Calculated properties

HoPt₃ (Pm3̄m) by B3LYP => cell volume 71.32 Å³, number of formula units Z 1, volume per atom 17.83 Å³